DFT results

Crystal & Symmetry & Method & Energy above hull (E$_{hull}$) [meV/atom] & Cohesion energy [eV atom⁻¹] & Density of states at the Fermi level [per eV per atom] & γ$_{bare}$ [mJ/(mol K²)] & Mass density [g/cm3] & ΔE$_f$ with SOC [eV atom⁻¹] \\
\hline
monoclinic Ca$_3$Au$_4$Si$_2$ & C2/m, monoclinic & r2SCAN & 37 & 3.98 & 0.41 & 8.73 & 8.02 & -0.743 \\